DFT results

compound & space group & theory & result \\
\hline
Ta$_{2}$TeS$_{3}$ & Imm2 & r2SCAN & conventional cell volume 551.5 Å³; number of formula units Z 4; volume per atom 22.98 Å³ \\
Hg$_{7}$Se$_{5}$Te$_{2}$ & R3m & PET-OMAD-S (machine-learned potential) & conventional cell volume (hexagonal axes) 1279 Å³; number of formula units Z 3; volume per atom 30.46 Å³ \\
Tl$_{2}$O (thallium(I) oxide) & R$\bar{3}$m & BEEF-vdW & conventional cell volume (hexagonal axes, 18 atoms) 475.6 Å³ \\
Zn3STeSe & Cc & PBEsol & conventional cell volume (Z = 4) 548.3 Å³; volume per atom 22.85 Å³ \\